Calculated properties

1. ordered Ba0.5Sr0.5TiO3 [P4/mmm, no. 123]: r2SCAN occupation n_5p per Ba atom 5.9, mean energy of the filled barium 5p states measured from the valence band edge -10.11 eV, occupation n_3d per Ti atom 2.0, mean energy of the filled titanium 3d states measured from the valence band edge -3.18 eV, occupation n_2p per O atom 5.1, mean energy of the filled oxygen 2p states measured from the valence band edge -2.15 eV
2. Ca2Fe2N3 (calcium iron nitride) [C2/m, no. 12]: r²SCAN shifted to the HSE06 gap refractive index at 32° from [001] at a wavelength of 589 nm 3.00, refractive index for 589 nm light polarised at an angle of 44° to the b-axis 3.78, refractive index for 589 nm light polarised at an angle of 46° to the b-axis 3.90
3. Ti2ZnN (titanium zinc nitride) [P63/mmc, no. 194]: r2SCAN volume per atom 13.0 Å³/atom
4. intermetallic YbPt [Pnma, no. 62]: r2SCAN absorption cross section per unit volume of a small sphere in water from 400 to 700 nm 16 μm²/μm³, absorption cross section per unit volume of a small sphere in water from 700 to 1350 nm 6.0 μm²/μm³
5. NaLi3BaB6O12 [R-3]: r2SCAN second-order elastic constant C15 -2.4 GPa
6. Al2CuSSe3 [P1, no. 1]: r2SCAN second-order elastic constant C44 23.8 GPa, second-order elastic constant C55 21.2 GPa, second-order elastic constant C66 27.9 GPa, second-order elastic constant C14 0.2 GPa, second-order elastic constant C15 -5.2 GPa, second-order elastic constant C16 -3.9 GPa
7. intermetallic Sc2CoNi [Fm-3m, no. 225]: r2SCAN μ0M 0.20 T, spin polarization of the density of states at the Fermi level 73 %
8. CaLa2Mg3 [P4/mmm]: r2SCAN wavelength at the reflectance minimum 440 nm, minimum reflectance of the dip 54 %